Simulation summary

## Nb$_2$Se in P4/nmm, tetragonal
r2SCAN results
conventional cell volume (6 atoms): 117.6 Å³